First-principles data

r²SCAN gives a neutral vacancy on the Sc sublattice in orthorhombic Ni2Sc2Si3 in Cmcm, no. 63 (4c site (0, 0.05, 0.25), under Sc-rich conditions) an unrelaxed formation energy E_f of 3.73 eV and a change in total magnetic moment of 0.0 Bohr magnetons.

r2SCAN+rVV10 gives trigonal Se4Ta2Te2W in P3m1, no. 156 a current spin polarisation P of 3 %.

r²SCAN gives the (110) surface of Sc2CoGa in Fm-3m an E_vac − E_F of 3.82 eV.

r2SCAN with HSE06 band edges gives Li replacing Hg in monoclinic Cu2HgIn2S5 in Cm, no. 8 (at the allowed chemical potentials that minimize its formation energy) a midgap formation energy of 0.18 eV.

r²SCAN predicts that hexagonal AsMgRu in P-62m, no. 189 has a K_0 of 143 GPa.

r2SCAN+rVV10 predicts that parascandolaite (F3KMg) (remark: the highest polar mode's) has a TO phonon frequency at Γ of 491 cm^-1.

r²SCAN gives cubic Pd6Pt7Y4 in Im-3m, no. 229 a perceptual lightness L* of 79, a CIE a* of 2, a colour coordinate b* of 0.00 and a C* value in CIELAB color space of 2.

HSE gives Si9C9F in P-3m1 a theoretical energy gap of 2.23 eV.

r²SCAN gives tetragonal ordered Zr0.2Ti0.8Pd in P4/mmm, no. 123 an occupation n_4d per Zr atom of 3.1, a band center ε_4d − E_F of occupied Zr states of -1.98 eV, an occupation n_3d per Ti atom of 2.8, a band center ε_3d − E_F of occupied Ti states of -1.84 eV, an occupation n_4d per Pd atom of 9.2 and a band center ε_4d − E_F of occupied Pd states of -3.82 eV.

r²SCAN gives Li4Yb(BO3)2 in Pnnm an absorption cross section per particle volume (C_abs/V) for a small sphere immersed in water, 400 to 700 nm of 5.7 μm²/μm³ and an absorption cross section per particle volume (C_abs/V) for a small sphere immersed in water, 700 to 1350 nm of 2.4 μm²/μm³.

r²SCAN predicts that Pd2Ge on 3C-SiC(110) has an interfacial energy of 2.15 J/m^2.

r²SCAN gives SrCaOTe in P4/nmm a theoretical minimum direct band gap with spin-orbit coupling of 2.05 eV.

r²SCAN gives L12 MgAg3 in Pm-3m a Mg–Ag nearest-neighbor distance of 2.91 Å.

r2SCAN with spin–orbit coupling predicts that Sc2Co2Si in Immm has a spin part of the magnetisation of 0.14 T.

HSE gives migration of the Ni interstitial in cuprite Cu2O (charge state 0) (remark: At the highest saddle the closed shell isn't the lowest electronic state) a 3D migration barrier of 0.75 eV.

r²SCAN gives BaAg4S3 in Cmcm a hole effective mass along a of 0.18 m0, a m_h* along c of 1.1 m0 and a hole effective mass along [010] of 2.3 m0.

r2SCAN+rVV10 gives monoclinic As2Se3Si3 in P2/c, no. 13 a crystal density of 3.95 g/cm^3, a formation energy with respect to competing phases of 65 meV atom⁻¹ and a cohesive energy (E_coh) of 3.85 eV per atom.

r²SCAN gives tetragonal AlB2Co5Zn2 in P4/mbm, no. 127 a cobalt 3d density of states at the Fermi energy per eV per cobalt atom of 0.59, a zinc 3d density of states at the Fermi energy per eV per zinc atom of 0.015, an aluminum 3p density of states at the Fermi energy per eV per aluminum atom of 0.17 and a boron 2p density of states at the Fermi energy per eV per boron atom of 0.14.

r²SCAN predicts that orthorhombic BaGe2Pt2 in Cmcm, no. 63 has an unscreened free-electron (Drude) plasma energy of 2.77 eV, a minimum principal-axis bare plasma energy ħω_p,min of 2.49 eV, a lowest plasmon energy of 12.57 eV, a solar absorptance of an opaque sample of 54 %, a visible light transmittance of a 10 nm film of 29 % and an energy width ΔE of the hyperbolic window of 0.00 eV.

r²SCAN predicts that tetragonal Mg3RuSc4 in P4/mmm, no. 123 has a G of 36.7 GPa, a modulus of elasticity of 92.0 GPa, a Poisson ratio of 0.25, a crystal density of 3.37 g/cm^3, an inverse volume compressibility of 59.8 GPa and a universal anisotropy of 1.9.

r2SCAN+rVV10 gives a tetragonal Ba3P2(110) slab in I-42d, no. 122 (top layer a half layer of Ba, then Ba2P2, P, Ba, 2 P, Ba, P, Ba2P2, 6 Ba and Ba2P2) a surface energy per unit area of 0.74 J/m^2.

r²SCAN gives orthorhombic FeMn3 in Pmmm, no. 47 an electric field gradient V_zz at Fe of -2.84 ×10²¹ V/m² and a η of the EFG at Fe of 0.24.

r2SCAN+rVV10 predicts that Fm-3m TiN(100) on Fd-3m ZnAl2O4(100) has a shortest interatomic distance across the interface of 1.83 Å and an interface dipole of -2.56 eV.

r²SCAN gives a tetragonal B2MnRh5Sc2(100) slab in P4/mbm, no. 127 (top layer Sc, then Rh) an E_vac − E_F of 4.19 eV.